Calculated properties

vdW-DF2 gives hedenbergite (CaFeSi2O6) a total spin moment per formula unit of 4.0 μB.